r2SCAN gives BePuO4(OH) (space group C2/c) an electron effective mass along the a axis of 4.9 m_0 and an effective electron mass in the b direction of 6.2 m_0. r2SCAN gives SrBi2O6 (space group P-31m) an energy above hull (E_hull) of 21 meV per atom, a cohesive energy of the solid of 4.09 eV/atom, a mass density of 6.92 g/cm3 and a formation energy with SOC of -1.391 eV/atom.